{"formula": "Sr3Ir2O7", "sg": "P2/c", "xc": "r2SCAN with the gap of HSE06, with independent particles", "film's extinction coefficient k at 365 nm": 1.18, "film's refractive index n at 365 nm": 2.42}
{"formula": "Ba(OH)Br", "sg": "Pnma", "case": "Br vacancy", "xc": "r2SCAN with HSE06 band edges", "transition level above valence band (+1/0) [eV]": 4.52, "transition level below conduction band (+1/0) [eV]": 1.23, "transition level above valence band (0/-1) [eV]": 5.40, "transition level below conduction band (0/-1) [eV]": 0.35}
{"formula": "Ag2Al2TeS3 (110) surface", "sg": "C2", "case": "Te-terminated, with Al beneath and, on the other side, Ag-terminated, with S beneath", "xc": "r²SCAN", "mean surface energy [J/m²]": 0.45, "mean tensile surface stress averaged over directions [N/m]": 0.2}
{"formula": "SrO3", "sg": "Aea2", "xc": "r²SCAN", "energy above hull [meV/atom]": 71, "cohesive energy [eV/atom]": 4.09, "density [g/cm³]": 3.95}
{"formula": "BaGe/c-BN (001) Schottky junction", "xc": "r²SCAN", "interface energy [J/m²]": 4.19}
{"formula": "francisite (BiCu3O2(SeO3)2Cl)", "xc": "r2SCAN+rVV10", "energy of formation [eV/atom]": -0.97}
{"formula": "MnGaAlSe4", "sg": "I-4", "xc": "r2SCAN+rVV10 and HSE06", "elastic constant (C11) [GPa]": 59.6, "elastic constant (C12) [GPa]": 28.0, "elastic constant (C13) [GPa]": 35.6, "elastic constant (C33) [GPa]": 60.1, "elastic constant (C44) [GPa]": 33.1, "elastic constant (C66) [GPa]": 27.2}
{"formula": "Eu4ZrN4", "sg": "C2/c", "case": "H_i defect", "xc": "r²SCAN", "binding energy of one added H atom [eV]": 1.17, "volume that one added H atom takes up [Å³]": -1.1, "change of the cell's net moment with one H atom added [μB]": -0.82}
{"formula": "Mg3Y3AuCu2", "sg": "P-62m", "xc": "r²SCAN", "density of states within about 0.2 eV of the Fermi level [states/eV per atom]": 0.845}
{"formula": "lithium iron(III) oxide", "sg": "Pna21", "xc": "HSE", "calculated least direct gap [eV]": 4.73}
{"formula": "Sr2LaTaO6", "sg": "C2/m", "xc": "GGA-PBEsol", "energy of formation [eV/atom]": -3.15}
{"formula": "PrH2 (111) (Fm-3m) on RuSi (100) (P213)", "xc": "r2SCAN+rVV10", "remark": "this method failed a lab check: work of separation", "work of separation [J/m²]": 2.70}
{"formula": "La2Rh4AgSb3", "sg": "P-4m2", "xc": "r²SCAN", "field gradient Vzz (La) [×10²¹ V/m²]": 4.33, "field gradient's asymmetry (La)": 0.47, "quadrupole coupling size (La) [MHz]": 21.6, "highest NQR line (La) [MHz]": 4.52, "field gradient Vzz (Ag) [×10²¹ V/m²]": 3.70, "field gradient's asymmetry (Ag)": 0.00}
{"formula": "BaSrVWO6", "sg": "R-3", "xc": "r2SCANh", "energy of formation [eV/atom]": -2.88}
{"formula": "Rb6Ag2O", "sg": "P63mc", "xc": "r²SCAN", "electrons per atom (filled shells, Rb 4p)": 6.0, "band centre from the Fermi level (filled shells, Rb 4p) [eV]": -13.13, "electrons per atom (filled shells, Ag 4d)": 10, "band centre from the Fermi level (filled shells, Ag 4d) [eV]": -4.52, "electrons per atom (filled shells, O 2p)": 5.3, "band centre from the Fermi level (filled shells, O 2p) [eV]": -2.08}
{"formula": "c-zirconium(IV) nitride", "case": "Nb_Zr defect", "xc": "HSE", "transition level above valence band (+1/0) [eV]": 1.56, "transition level below conduction band (+1/0) [eV]": 0.00}
{"formula": "YTlSSe", "sg": "P-6m2", "case": "-1.2% uniaxial strain along [0001]", "xc": "N12", "calculated smallest direct gap [eV]": 2.347}
{"formula": "C18H10Cl2", "sg": "P-1", "case": "at 4 GPa", "xc": "GW (G₀W₀@PBE)", "calculated band gap [eV]": 2.02}
{"formula": "Ti3Cu4/SiGe (110) Schottky junction", "xc": "r²SCAN", "interface energy [J/m²]": -0.24}
{"formula": "ZnHfN2", "sg": "I-42d", "case": "V_N^{0} defect, 32-atom cell, from the pure elements", "xc": "PET-OMat-S (machine-learned potential)", "defect formation energy [eV]": 3.00}
{"formula": "ZrMnFe", "sg": "Pm", "xc": "r²SCAN", "electrons per atom (filled shells, Zr 4d)": 3.2, "band centre from the Fermi level (filled shells, Zr 4d) [eV]": -1.93, "electrons per atom (filled shells, Mn 3d)": 5.7, "band centre from the Fermi level (filled shells, Mn 3d) [eV]": -2.61, "electrons per atom (filled shells, Fe 3d)": 6.8, "band centre from the Fermi level (filled shells, Fe 3d) [eV]": -2.23}
{"formula": "bilayer with GaSe on top of Bi2Te3", "xc": "r2SCAN+rVV10", "binding energy [meV/Å²]": 12.68, "spacing [Å]": 3.602}
{"formula": "Cr4SnS8", "sg": "F-43m", "case": "at 600 K", "xc": "r²SCAN", "frequency below which heat is carried in 100 nm grains (50%) [cm-1]": 67, "frequency below which heat is carried in 100 nm grains (90%) [cm-1]": 141}
{"formula": "Mg2Rh5CuSi2", "sg": "P4/mbm", "xc": "r²SCAN", "width of hyperbolic range [eV]": 0.00, "mean interband ε2 from 800 to 2500 nm": 36}
{"formula": "KCu2NbSe4", "sg": "Ama2", "case": "N_Se defect, site 4b at 0.25 0.5 0.5, in the growth that favours it most", "xc": "r2SCAN+rVV10 with HSE06 band edges", "formation energy with Fermi level at valence band top (charge +1) [eV]": 2.17, "formation energy with Fermi level at valence band top (charge 0) [eV]": 2.40, "formation energy with Fermi level at valence band top (charge -1) [eV]": 3.12}
{"formula": "YCuSeS", "sg": "P3m1", "xc": "r²SCAN", "energy above hull [meV/atom]": 3, "cohesive energy [eV/atom]": 4.89, "density [g/cm³]": 5.01}
{"formula": "a-Al29.7Mg11.2Sr7.8O27.2N24.1", "xc": "r2SCAN+rVV10", "remark": "a learned potential made the glass; this method failed its lab check; its conductivities tend to be low", "Allen-Feldman thermal conductivity at 300 K [W/(m K)]": 1.08, "thermal diffusivity at 300 K [mm²/s]": 0.479}
{"formula": "Ir5LiAl4", "sg": "P4/mmm", "case": "on the lattice of Ir5ZnAl4", "xc": "GGA-PBEsol", "calculated band gap [eV]": 0.00}
{"formula": "GeSn (12.5% Sn)/ZnSe, strained to Ge (110)", "xc": "HSE06 with spin–orbit coupling", "remark": "this method failed a lab check: barrier for electrons", "electron barrier from the first layer into the second [eV]": 0.233}
{"formula": "Sc2In3NpSe6", "sg": "C2/m", "xc": "r2SCAN+rVV10", "energy above hull [meV/atom]": 58, "cohesive energy [eV/atom]": 4.44, "density [g/cm³]": 5.98, "formation energy with spin-orbit coupling [eV/atom]": -1.297}
{"formula": "Mo2Ni", "sg": "I4/mcm", "xc": "HSE", "density of states within about 0.2 eV of the Fermi level [states/eV per atom]": 0.680}
{"formula": "cubic cesium tin chloride", "xc": "r2SCAN with spin–orbit coupling", "remark": "The undoped crystal's own electrons and holes change the coefficient by 10 μV/K or more up to 10¹⁸ per cm³ at 900 K, and the second set's often at heavier doping and lower temperature too. Those values hang on the gap, and on giving electrons and holes the same relaxation time. r2SCAN usually makes a gap too narrow. HSE06 gives these bands a gap of 0.81 eV", "undoped Seebeck coefficient with scattering by density of states (300 K) [μV/K]": 608, "undoped Seebeck coefficient with scattering by density of states (600 K) [μV/K]": 380, "undoped Seebeck coefficient with scattering by density of states (900 K) [μV/K]": 282}